Pd2CuSn [I4/mmm]; DFT-PBEsol; K0: 168 GPa
YPdCuGa2 [I-4m2]; DFT-r2SCAN; interband ε2 at 3 eV: 6.7; interband ε2 at 5 eV: 9.2
Ba2HfSe4 [P21/m]; r2SCAN+rVV10; electron effective mass in a direction tilted 5 degrees from the perpendicular to the ab plane: 0.52 m0; electron effective mass along the b axis: 0.86 m0; electron effective mass at 5° from the a axis: 0.89 m0
Ti2Ta4Nb [P-1]; DFT-r2SCAN; lightness (L*): 75; a*: 4; yellowness (b*): 1; C* (CIELAB color): 4